r²SCAN gives the (110) surface of MgSc3Ni2 [P4/mmm] (8.9 Å film) a mean nearest-neighbour distance of 2.640 Å, a film thickness measured between the outermost atomic centers of 6.794 Å and a separation of the closest pair of atoms of 2.463 Å.
r²SCAN predicts that Ta2Co7 [C2/m] (on the lattice of Hf2Co7) has a mean nearest-neighbour distance of 2.398 Å and a ⟨d_NN⟩ (Ta site, 16-fold coordination) of 2.857 Å.
r²SCAN predicts that CdGeAsSb [Cc] (on the lattice of CdSnAsSb) has a mean nearest-neighbour distance of 2.650 Å and a ⟨d_NN⟩ (Ge site, 4-fold coordination) of 2.649 Å.
r²SCAN predicts that RhPtAl2 [Fm-3m] (on the lattice of RhNiAl2) has a mean nearest-neighbour distance of 2.539 Å and a ⟨d_NN⟩ (Pt site, 8-fold coordination) of 2.539 Å.
r²SCAN predicts that CdAlSbTe [R3m] (on the lattice of ZnAlSbTe) has a mean nearest-neighbour distance of 2.614 Å and a ⟨d_NN⟩ (Cd site, 4-fold coordination) of 2.728 Å.
PBEsol gives LaGaH4F2 [I4/mmm] (on the lattice of LuGaH4F2) a mean nearest-neighbour distance of 1.764 Å and a ⟨d_NN⟩ (La site, 6-fold coordination) of 2.143 Å.
HSE06 gives pyrite-type SnN2 (001) (7.6 Å film) a mean nearest-neighbour distance of 1.685 Å, a film thickness measured between the outermost atomic centers of 5.993 Å and a separation of the closest pair of atoms of 1.456 Å.
r²SCAN gives ScCu2YO4 [P-3m1] (on the lattice of ScCu2InO4) a mean nearest-neighbour distance of 1.893 Å and a ⟨d_NN⟩ (Y site, 6-fold coordination) of 2.202 Å.
PBEsol predicts that GdS2 (001) [P21/c] (15.5 Å film) has a mean nearest-neighbour distance of 2.499 Å, a film thickness measured between the outermost atomic centers of 13.87 Å and a separation of the closest pair of atoms of 2.158 Å.
r²SCAN gives CoPtSi [P4/nmm] (-2.25% uniaxial strain along [001], other dimensions held) a mean nearest-neighbour distance of 2.271 Å, a shortest center-to-vertex distance in the Si coordination polyhedron of 2.239 Å and a distance from silicon to the furthest atom in its first coordination sphere of 2.635 Å.
r²SCAN gives TaNb3Ni2 [Fmm2] (on the lattice of TaW3Ni2) a mean nearest-neighbour distance of 2.497 Å and a ⟨d_NN⟩ (Nb site, 15-fold coordination) of 2.909 Å.
r²SCAN gives HfPt2Au (110) [P4/mmm] (12.2 Å film) a mean nearest-neighbour distance of 2.754 Å, a film thickness measured between the outermost atomic centers of 10.16 Å and a separation of the closest pair of atoms of 2.701 Å.
r²SCAN gives SrNiCuAu [Pm] (+1% biaxial strain in the (100) plane, other dimensions held) a mean nearest-neighbour distance of 2.588 Å, a shortest center-to-vertex distance in the Au coordination polyhedron of 2.503 Å and a distance from gold to the furthest atom in its first coordination sphere of 3.343 Å.
r²SCAN gives CrPt12Zn3 [P4/mmm] (-1.5% biaxial strain in the (001) plane, other dimensions held) a mean nearest-neighbour distance of 2.713 Å, a shortest center-to-vertex distance in the Zn coordination polyhedron of 2.713 Å and a distance from zinc to the furthest atom in its first coordination sphere of 2.762 Å.
r²SCAN gives In2Ga3NAs4 [R3m] (+3% biaxial strain in the (0001) plane, other dimensions held) a mean nearest-neighbour distance of 2.377 Å, a shortest center-to-vertex distance in the In coordination polyhedron of 2.429 Å and a distance from indium to the furthest atom in its first coordination sphere of 2.679 Å.
r²SCAN gives Pb3Nb2TiO9 [P-3m1] (on the lattice of Ba3Nb2TiO9) a mean nearest-neighbour distance of 2.177 Å and a ⟨d_NN⟩ (Pb site, 12-fold coordination) of 2.877 Å.
HSE06 predicts that Cd2Zn3S4Se (100) [Imm2] (7.9 Å film) has a mean nearest-neighbour distance of 2.358 Å, a film thickness measured between the outermost atomic centers of 6.509 Å and a separation of the closest pair of atoms of 2.292 Å.
r²SCAN predicts that WCr2 (10-10) [P63/mmc] (12.4 Å film) has a mean nearest-neighbour distance of 2.393 Å, a film thickness measured between the outermost atomic centers of 11.21 Å and a separation of the closest pair of atoms of 2.014 Å.
r²SCAN gives Rh4AgLi [Pmmm] (+3.6% shear strain between [010] and [001]) a mean nearest-neighbour distance of 2.527 Å, a shortest center-to-vertex distance in the Li coordination polyhedron of 2.451 Å and a distance from lithium to the furthest atom in its first coordination sphere of 2.722 Å.
r²SCAN gives Cu3Bi [Pmmn] (on the lattice of Cu3Sn) a mean nearest-neighbour distance of 2.517 Å and a ⟨d_NN⟩ (Bi site, 12-fold coordination) of 2.756 Å.
r²SCAN predicts that the (100) surface of ScHfCu [P4/nmm] (4.7 Å film) has a mean nearest-neighbour distance of 2.752 Å, a film thickness measured between the outermost atomic centers of 2.995 Å and a separation of the closest pair of atoms of 2.705 Å.
r²SCAN predicts that NbVC (010) [C2/m] (7.5 Å film) has a mean nearest-neighbour distance of 2.041 Å, a film thickness measured between the outermost atomic centers of 6.061 Å and a separation of the closest pair of atoms of 1.981 Å.
PBEsol gives RhCoPt2 (11-20) [R-3m] (5.4 Å film) a mean nearest-neighbour distance of 2.489 Å, a film thickness measured between the outermost atomic centers of 3.945 Å and a separation of the closest pair of atoms of 2.400 Å.
PBEsol predicts that a (100) surface slab of TaSiP (about 8 Å thick (on the ordered crystal's own axes), with V for the outermost Ta) has a mean nearest-neighbour distance of 2.449 Å, an out-of-plane distance between the outermost atoms of 6.946 Å and a substituent–host NN distance in the slab of 2.377 Å.